| compound | space group | theory | calculated band gap [eV] |
|---|---|---|---|
| rhombohedral CoNi₂P₂ | R3̄m, No. 166 | r2SCAN+rVV10 | 0.00 |